## CaAl2Te4 (P4/nbm), F_Te
r2SCAN+rVV10 with HSE06 band edges results
number of unpaired electrons (q = +1): 0.00
number of unpaired electrons (q = 0): 1
number of unpaired electrons (q = -1): 0.00

## strontium magnesium molybdate (I4/m), Li_Sr, at the chemical potential limit most favorable to the defect
r2SCAN with HSE06 band edges results
remark: further charges may be stable
formation energy in the +1 charge state with the Fermi level at the valence band maximum: 1.72 eV
formation energy in the -1 charge state with the Fermi level at the valence band maximum: 3.44 eV

## Ba8IrAu2 (C2/m)
r²SCAN results
average volume per atom: 50.1 Å³ per atom

## AuTaSbS5 (Pm)
r2SCAN+rVV10 results
crystallographic density Dx: 6.20 g cm⁻³
E_hull (compound itself excluded from the hull): 154 meV per atom
cohesive energy of the solid: 4.23 eV/atom
N(EF): 0.15 per eV per atom

## Ti2Zn2Sn (Cmmm)
HSE results
remark: without LO-TO splitting
highest optical phonon frequency at Γ: 279 cm⁻¹

## F-43m InP(100) on P212121 BaGeO3(001)
r2SCAN+rVV10 with HSE06 band edges results
band offset VBM(InP) − VBM(BaGeO3): 3.01 eV
band offset CBM(InP) − CBM(BaGeO3): -1.12 eV

## AgAl5Se8 (P-42m), at 300 K
r2SCAN+rVV10 results
frequency at 50% cumulative lattice thermal conductivity: 47 cm⁻¹
frequency at 90% cumulative lattice thermal conductivity: 114 cm⁻¹

## Sr2Ni3CuSi2(10-10) surface (P3m1), outermost layer half a plane of SrNi2, subsurface SrNiCu and, on the other side, outermost layer half a plane of SrNi2, subsurface 2 Si
r²SCAN results
γ_avg: 1.50 J/m2
mean direction-averaged surface stress (tensile positive): 0.6 N/m

## YMO (P6_3cm)
r2SCAN+U results
ω_max: 759 cm⁻¹
average phonon frequency: 347 cm⁻¹
equivalent Debye temperature for the first phonon frequency moment: 666 K
width of the largest phonon bandgap: 18 cm⁻¹
phonon zero-point energy EZP: 64.5 meV per atom
specific isochoric heat capacity cv at T = 298 K: 0.507 J g⁻¹ K⁻¹

## MgBeSn2P4 (I-4)
r²SCAN results
average volume per atom: 22.3 Å³ per atom

## Mg3Pd2Ga7 (C2/c)
r²SCAN results
calculated electronic band gap: 0.00 eV

## PdIn2 (Fm-3m)
LDA results
formation energy: -0.45 eV/atom

## Sc4Rh2AgIn (R-3m)
r²SCAN results
shortest Sc–Ag distance: 2.82 Å
shortest Sc–Rh distance: 2.86 Å
shortest Sc–In distance: 2.93 Å

## Rb7Au4Br (Cm)
r²SCAN results
EFG Vzz (Br): 0.57 ×10²¹ V/m²
(Vxx − Vyy)/Vzz at the Br site: 0.10
abs(CQ) for Br: 4.26 MHz
highest Br NQR frequency: 2.13 MHz

## lithium tetrafluoronickelate(II) (Imma), (211) facet
r2SCAN+U results
surface energy per unit area: 0.70 J/m2

## dicopper tin trisulfide, (010)-oriented slab, thickness ≈ 11 Å, indices referred to the ordered cell, O substituted for the outermost S
GGA-PBEsol results
E_vac − EF: 4.63 eV